PBEsol, Reuss's bound at 300 K gives Tm2ZnGa3 [#156] a PBEsol-calculated K_Reuss at 300 K of 79.8 GPa.